First-principles data

We ran G0W0+BSE on ZnPbF6 in R-3, #148 (+3% strain along [1-100], no Poisson relaxation) and found that its EB of the lowest-lying direct exciton is 0.992 eV and its refractive index n at 589 nm with electron-hole interaction is 1.578.

When CVMo in P3m1 (1 + 1 superlattice) is calculated with MS2 (remark: doubtful: it includes the strain energy of another functional's geometry), the ΔEf is -0.3 eV/atom.